At the PBEsol level, zincblende TeZn (+1.6% uniaxial deformation along [111], cell otherwise fixed) (remark: doubtful) shows an ε$_s$ of 11.8. When unstrained TeZn (sphalerite, F-43m) is measured, the static permittivity is 9.67.
At the r²SCAN level, Sr2Sn3O8 in P63mc shows an ε$_s$ of 8.8.